Calculated properties

Calculations on K2TeSe3 in Cc with MACE-MPA-0 (machine-learned potential) yield a softest optical mode frequency at q = 0 (negative if unstable) of 35.39 cm⁻¹.